compound & space group & functional & result \\
\hline
calcium palladium indium silicide (Ca$_2$Pd$_4$InSi$_3$) & P$\bar{4}$m2 & r²SCAN & magnitude of C$_Q$(In) 131 MHz; In NQR frequency ν$_{NQR}$ (highest line) 21.8 MHz \\
Sr2Ir4AlGe3 & P-4m2 & r²SCAN & magnitude of C$_Q$(Al) 2.40 MHz; Al NQR frequency ν$_{NQR}$ (highest line) 0.719 MHz \\